Formula, Space group, Functional, Result
YCo2F8, I-42m, PBE+U, volume of the unit cell (Z = 2) 268.6 Å³; volume per atom 12.21 Å³
Rh2InSn3, Fmm2, BEEF-vdW, volume of the unit cell (24 atoms) 494.2 Å³
GaMoSbSe5, C2, r2SCAN+rVV10, conventional cell volume (Z = 20) 3976 Å³; volume per atom 24.85 Å³
SmPtGa3, I-4m2, DFT (PBE), cell volume 196.7 Å³; number of atoms in the cell 10
ZnSnN2, P-6m2, DFT-LDA, volume of the unit cell 50.89 Å³; number of formula units Z 1
SrSmAlO4, I4mm, DFT (r2SCAN), unit cell volume (14 atoms) 169.7 Å³
WNi4Ag3, I4/mmm, r2SCAN+rVV10, cell volume V 214.2 Å³; number of atoms in the cell 16
NaBiO2, Pm, r2SCAN+rVV10, cell volume V (Z = 1) 60.16 Å³